Simulation summary

Compound, Symmetry, Method, Result
orthorhombic tin tungstate, -, "r2SCAN, without spin-orbit coupling, over all directions", m_e* 2.03 m_e
AgCuPtO4, C2/m, DFT-r2SCAN, rms atomic displacement of silver per Cartesian direction at 0 K 0.040 Å; rms atomic displacement of copper per Cartesian direction at 0 K 0.038 Å; rms atomic displacement of platinum per Cartesian direction at 0 K 0.026 Å; rms atomic displacement of oxygen per Cartesian direction at 0 K 0.053 Å
Cr1 N1 Ti1, P4/nmm, DFT-r2SCAN, orbital-resolved DOS at E_F for Cr 3d (eV⁻¹ per Cr atom) 0.21; orbital-resolved DOS at E_F for Ti 3d (eV⁻¹ per Ti atom) 0.44; orbital-resolved DOS at E_F for N 2p (eV⁻¹ per N atom) 0.051
C18H18ClFeN, P-1, r2SCAN+rVV10, electric field gradient V_zz at N -11.0 ×10²¹ V/m²; EFG asymmetry (N) 0.04; absolute value of eQV_zz/h at the nitrogen nucleus 5.44 MHz; highest-frequency N NQR line 4.14 MHz; electric field gradient V_zz at Fe 11.8 ×10²¹ V/m²; EFG asymmetry (Fe) 0.01